compound & space group & system & theory & remark & result \\
\hline
Ag4Bi2O5 & Pnna & electrons & hybrid DFT (HSE06) & - & Seebeck coefficient at 900 K (doping 1e+18 per cm³) -703 μV/K; Seebeck coefficient at 900 K (doping 1e+19 per cm³) -505 μV/K; Seebeck coefficient at 900 K (doping 1e+20 per cm³) -307 μV/K; Seebeck coefficient at 900 K (doping 1e+21 per cm³) -118 μV/K \\
Ge2TeSe & R-3m & electrons & r²SCAN+SOC & The undoped crystal's own electrons and holes change the coefficient by 10 μV/K or more up to 10¹⁸ per cm³ at 300 K, up to 10¹⁹ at 600 K and up to 10²⁰ at 900 K, and the second set's often at heavier doping and lower temperature too. Those values, of which some even have their sign reversed, hang on the gap, and on giving electrons and holes the same relaxation time. r2SCAN usually makes a gap too narrow. HSE06 gives these bands a gap of 0.44 eV & Seebeck coefficient at 900 K (doping 1e+18 per cm³) 33 μV/K; Seebeck coefficient at 900 K (doping 1e+19 per cm³) -87 μV/K; Seebeck coefficient at 900 K (doping 1e+20 per cm³) -341 μV/K; Seebeck coefficient at 900 K (doping 1e+21 per cm³) -204 μV/K \\
Ba3P14 & P21/c, monoclinic & conduction-band electrons & HSE06+SOC & - & Seebeck coefficient at 900 K (doping 1e+18 per cm³) -720 μV/K; Seebeck coefficient at 900 K (doping 1e+19 per cm³) -522 μV/K; Seebeck coefficient at 900 K (doping 1e+20 per cm³) -325 μV/K; Seebeck coefficient at 900 K (doping 1e+21 per cm³) -138 μV/K \\
FeB-type HfSi & Pnma & holes & HSE06+SOC & - & Seebeck coefficient at 900 K (doping 1e+18 per cm³) -32 μV/K; Seebeck coefficient at 900 K (doping 1e+19 per cm³) -32 μV/K; Seebeck coefficient at 900 K (doping 1e+20 per cm³) -28 μV/K; Seebeck coefficient at 900 K (doping 1e+21 per cm³) 16 μV/K \\
CsAg(NO3)2 & C2/m, monoclinic & conduction-band electrons & r²SCAN+SOC & - & Seebeck coefficient at 900 K (doping 1e+18 per cm³) -796 μV/K; Seebeck coefficient at 900 K (doping 1e+19 per cm³) -597 μV/K; Seebeck coefficient at 900 K (doping 1e+20 per cm³) -399 μV/K; Seebeck coefficient at 900 K (doping 1e+21 per cm³) -199 μV/K \\
BaMgSe2 & Cmcm, orthorhombic & p-type carriers & HSE06+SOC & - & Seebeck coefficient at 900 K (doping 1e+18 per cm³) 675 μV/K; Seebeck coefficient at 900 K (doping 1e+19 per cm³) 478 μV/K; Seebeck coefficient at 900 K (doping 1e+20 per cm³) 285 μV/K; Seebeck coefficient at 900 K (doping 1e+21 per cm³) 124 μV/K \\
cubic Ba2BiTaO6 & Fm-3m, cubic & conduction-band electrons & HSE06+SOC & - & Seebeck coefficient at 900 K (doping 1e+18 per cm³) -703 μV/K; Seebeck coefficient at 900 K (doping 1e+19 per cm³) -505 μV/K; Seebeck coefficient at 900 K (doping 1e+20 per cm³) -310 μV/K; Seebeck coefficient at 900 K (doping 1e+21 per cm³) -138 μV/K \\
V2MoO8 & C2/m & electrons & HSE06+SOC & - & Seebeck coefficient at 900 K (doping 1e+18 per cm³) -394 μV/K; Seebeck coefficient at 900 K (doping 1e+19 per cm³) -311 μV/K; Seebeck coefficient at 900 K (doping 1e+20 per cm³) -122 μV/K \\
1T-HfS2 & P-3m1 & holes & HSE06+SOC & - & Seebeck coefficient at 900 K (doping 1e+18 per cm³) 702 μV/K; Seebeck coefficient at 900 K (doping 1e+19 per cm³) 504 μV/K; Seebeck coefficient at 900 K (doping 1e+20 per cm³) 308 μV/K; Seebeck coefficient at 900 K (doping 1e+21 per cm³) 132 μV/K \\
SrSnSeS & Pmm2, orthorhombic & p-type carriers & HSE06+SOC & - & Seebeck coefficient at 900 K (doping 1e+18 per cm³) 252 μV/K; Seebeck coefficient at 900 K (doping 1e+19 per cm³) 306 μV/K; Seebeck coefficient at 900 K (doping 1e+20 per cm³) 163 μV/K \\
Sr2AlO3F & P4/nmm, tetragonal & conduction-band electrons & r²SCAN+SOC & - & Seebeck coefficient at 900 K (doping 1e+18 per cm³) -588 μV/K; Seebeck coefficient at 900 K (doping 1e+19 per cm³) -391 μV/K; Seebeck coefficient at 900 K (doping 1e+20 per cm³) -208 μV/K; Seebeck coefficient at 900 K (doping 1e+21 per cm³) -70 μV/K \\
La2Ti4O11 & C2/c & electrons & r²SCAN+SOC & The electrons are so heavy that they may hop rather than move in bands, which the calculation assumes & Seebeck coefficient at 900 K (doping 1e+18 per cm³) -813 μV/K; Seebeck coefficient at 900 K (doping 1e+19 per cm³) -614 μV/K; Seebeck coefficient at 900 K (doping 1e+20 per cm³) -416 μV/K; Seebeck coefficient at 900 K (doping 1e+21 per cm³) -216 μV/K \\
Ba4Ti3O10 & I4/mmm, tetragonal & p-type carriers & HSE06+SOC & - & Seebeck coefficient at 900 K (doping 1e+18 per cm³) 841 μV/K; Seebeck coefficient at 900 K (doping 1e+19 per cm³) 642 μV/K; Seebeck coefficient at 900 K (doping 1e+20 per cm³) 444 μV/K; Seebeck coefficient at 900 K (doping 1e+21 per cm³) 250 μV/K \\
SrInTaO5 & C2/c, monoclinic & conduction-band electrons & r²SCAN+SOC & - & Seebeck coefficient at 900 K (doping 1e+18 per cm³) -546 μV/K; Seebeck coefficient at 900 K (doping 1e+19 per cm³) -350 μV/K; Seebeck coefficient at 900 K (doping 1e+20 per cm³) -167 μV/K \\
CdZnSeS & R3m, rhombohedral & conduction-band electrons & HSE06+SOC & - & Seebeck coefficient at 900 K (doping 1e+18 per cm³) -403 μV/K; Seebeck coefficient at 900 K (doping 1e+19 per cm³) -214 μV/K; Seebeck coefficient at 900 K (doping 1e+20 per cm³) -76 μV/K \\
Bi2Sn3Te2S4 & R-3m, rhombohedral & conduction-band electrons & HSE06+SOC & - & Seebeck coefficient at 900 K (doping 1e+18 per cm³) 4 μV/K; Seebeck coefficient at 900 K (doping 1e+19 per cm³) -40 μV/K; Seebeck coefficient at 900 K (doping 1e+20 per cm³) -127 μV/K \\
CdI2-type HfTe2 & - & p-type carriers & r²SCAN+SOC & The undoped crystal's own electrons and holes change the coefficient by 10 μV/K or more up to 10²⁰ per cm³ at 300 K, up to 10²⁰ at 600 K and up to 10²¹ at 900 K, and the second set's often at heavier doping and lower temperature too. Those values, of which some even have their sign reversed, hang on the overlap, and on giving electrons and holes the same relaxation time. r2SCAN can close a real gap. HSE06 gives these bands no gap & Seebeck coefficient at 900 K (doping 1e+18 per cm³) -43 μV/K; Seebeck coefficient at 900 K (doping 1e+19 per cm³) -42 μV/K; Seebeck coefficient at 900 K (doping 1e+20 per cm³) -36 μV/K; Seebeck coefficient at 900 K (doping 1e+21 per cm³) 30 μV/K \\
ordered Mg0.8Zn0.2Se & R3m, rhombohedral & p-type carriers & HSE06+SOC & - & Seebeck coefficient at 900 K (doping 1e+18 per cm³) 654 μV/K; Seebeck coefficient at 900 K (doping 1e+19 per cm³) 457 μV/K; Seebeck coefficient at 900 K (doping 1e+20 per cm³) 270 μV/K; Seebeck coefficient at 900 K (doping 1e+21 per cm³) 136 μV/K \\
Ba2CdAs2 & Cmc21, orthorhombic & p-type carriers & r²SCAN+SOC & The undoped crystal's own electrons and holes change the coefficient by 10 μV/K or more up to 10¹⁸ per cm³ at 900 K, and the second set's often at heavier doping and lower temperature too. Those values hang on the gap, and on giving electrons and holes the same relaxation time. r2SCAN usually makes a gap too narrow. HSE06 gives these bands a gap of 1.03 eV & Seebeck coefficient at 900 K (doping 1e+18 per cm³) 436 μV/K; Seebeck coefficient at 900 K (doping 1e+19 per cm³) 423 μV/K; Seebeck coefficient at 900 K (doping 1e+20 per cm³) 242 μV/K; Seebeck coefficient at 900 K (doping 1e+21 per cm³) 102 μV/K \\
anti-bixbyite Zn3N2 & - & conduction-band electrons & r²SCAN+SOC & The undoped crystal's own electrons and holes change the coefficient by 10 μV/K or more up to 10¹⁸ per cm³ at 600 K and up to 10¹⁹ at 900 K, and the second set's often at heavier doping and lower temperature too. Those values hang on the gap, and on giving electrons and holes the same relaxation time. r2SCAN usually makes a gap too narrow. HSE06 gives these bands a gap of 0.93 eV & Seebeck coefficient at 900 K (doping 1e+18 per cm³) -78 μV/K; Seebeck coefficient at 900 K (doping 1e+19 per cm³) -94 μV/K \\
Na2SnGe2O6(OH)2 & P-1, triclinic & conduction-band electrons & HSE06+SOC & - & Seebeck coefficient at 900 K (doping 1e+18 per cm³) -523 μV/K; Seebeck coefficient at 900 K (doping 1e+19 per cm³) -326 μV/K; Seebeck coefficient at 900 K (doping 1e+20 per cm³) -146 μV/K \\
Cd2Si2AsP3 & C2, monoclinic & p-type carriers & r²SCAN+SOC & - & Seebeck coefficient at 900 K (doping 1e+18 per cm³) 709 μV/K; Seebeck coefficient at 900 K (doping 1e+19 per cm³) 512 μV/K; Seebeck coefficient at 900 K (doping 1e+20 per cm³) 324 μV/K; Seebeck coefficient at 900 K (doping 1e+21 per cm³) 159 μV/K \\
Zn(OH)F & Pnma, orthorhombic & p-type carriers & r²SCAN+SOC & - & Seebeck coefficient at 900 K (doping 1e+18 per cm³) 779 μV/K; Seebeck coefficient at 900 K (doping 1e+19 per cm³) 581 μV/K; Seebeck coefficient at 900 K (doping 1e+20 per cm³) 383 μV/K; Seebeck coefficient at 900 K (doping 1e+21 per cm³) 190 μV/K \\
beta-YF3 & - & p-type carriers & r²SCAN+SOC & The holes are so heavy that they may hop rather than move in bands, which the calculation assumes & Seebeck coefficient at 900 K (doping 1e+18 per cm³) 921 μV/K; Seebeck coefficient at 900 K (doping 1e+19 per cm³) 722 μV/K; Seebeck coefficient at 900 K (doping 1e+20 per cm³) 524 μV/K; Seebeck coefficient at 900 K (doping 1e+21 per cm³) 326 μV/K \\
K2PdF4 & C2/m, monoclinic & p-type carriers & r²SCAN+SOC & The holes are so heavy that they may hop rather than move in bands, which the calculation assumes & Seebeck coefficient at 900 K (doping 1e+18 per cm³) 899 μV/K; Seebeck coefficient at 900 K (doping 1e+19 per cm³) 700 μV/K; Seebeck coefficient at 900 K (doping 1e+20 per cm³) 502 μV/K; Seebeck coefficient at 900 K (doping 1e+21 per cm³) 303 μV/K \\
Cu3VTe2S2 & Cmm2, orthorhombic & p-type carriers & r²SCAN+SOC & The undoped crystal's own electrons and holes change the coefficient by 10 μV/K or more up to 10¹⁸ per cm³ at 600 K and up to 10¹⁹ at 900 K, and the second set's often at heavier doping and lower temperature too. Those values hang on the gap, and on giving electrons and holes the same relaxation time. r2SCAN usually makes a gap too narrow & Seebeck coefficient at 900 K (doping 1e+18 per cm³) 320 μV/K; Seebeck coefficient at 900 K (doping 1e+19 per cm³) 367 μV/K; Seebeck coefficient at 900 K (doping 1e+20 per cm³) 241 μV/K; Seebeck coefficient at 900 K (doping 1e+21 per cm³) 117 μV/K \\
K3V5O14 & P31m, trigonal & conduction-band electrons & HSE06+SOC & - & Seebeck coefficient at 900 K (doping 1e+18 per cm³) -776 μV/K; Seebeck coefficient at 900 K (doping 1e+19 per cm³) -578 μV/K; Seebeck coefficient at 900 K (doping 1e+20 per cm³) -380 μV/K; Seebeck coefficient at 900 K (doping 1e+21 per cm³) -180 μV/K \\
LaCoAl4 & Pmma, orthorhombic & p-type carriers & HSE06+SOC & - & Seebeck coefficient at 900 K (doping 1e+18 per cm³) -11 μV/K; Seebeck coefficient at 900 K (doping 1e+19 per cm³) -11 μV/K; Seebeck coefficient at 900 K (doping 1e+20 per cm³) -6 μV/K; Seebeck coefficient at 900 K (doping 1e+21 per cm³) 34 μV/K \\
hexagonal BaBr2 & - & conduction-band electrons & HSE06+SOC & - & Seebeck coefficient at 900 K (doping 1e+18 per cm³) -560 μV/K; Seebeck coefficient at 900 K (doping 1e+19 per cm³) -363 μV/K; Seebeck coefficient at 900 K (doping 1e+20 per cm³) -178 μV/K \\
Sr5P4 & Cmce & holes & r²SCAN+SOC & The undoped crystal's own electrons and holes change the coefficient by 10 μV/K or more up to 10¹⁸ per cm³ at 900 K, and the second set's often at heavier doping and lower temperature too. Those values hang on the gap, and on giving electrons and holes the same relaxation time. r2SCAN usually makes a gap too narrow. HSE06 gives these bands a gap of 1.49 eV & Seebeck coefficient at 900 K (doping 1e+18 per cm³) 384 μV/K; Seebeck coefficient at 900 K (doping 1e+19 per cm³) 444 μV/K; Seebeck coefficient at 900 K (doping 1e+20 per cm³) 252 μV/K; Seebeck coefficient at 900 K (doping 1e+21 per cm³) 78 μV/K \\
Ca2Hf7O16 & R-3, rhombohedral & p-type carriers & r²SCAN+SOC & - & Seebeck coefficient at 900 K (doping 1e+18 per cm³) 777 μV/K; Seebeck coefficient at 900 K (doping 1e+19 per cm³) 578 μV/K; Seebeck coefficient at 900 K (doping 1e+20 per cm³) 380 μV/K; Seebeck coefficient at 900 K (doping 1e+21 per cm³) 187 μV/K \\
CaBi3O6 & R-3, rhombohedral & conduction-band electrons & r²SCAN+SOC & The undoped crystal's own electrons and holes change the coefficient by 10 μV/K or more up to 10²¹ per cm³ at 300 K, up to 10²¹ at 600 K and up to 10²¹ at 900 K, and the second set's often at heavier doping and lower temperature too. Those values, of which some even have their sign reversed, hang on the overlap, and on giving electrons and holes the same relaxation time. r2SCAN can close a real gap. HSE06 gives these bands no gap & Seebeck coefficient at 900 K (doping 1e+18 per cm³) 20 μV/K; Seebeck coefficient at 900 K (doping 1e+19 per cm³) 20 μV/K; Seebeck coefficient at 900 K (doping 1e+20 per cm³) 22 μV/K; Seebeck coefficient at 900 K (doping 1e+21 per cm³) 37 μV/K \\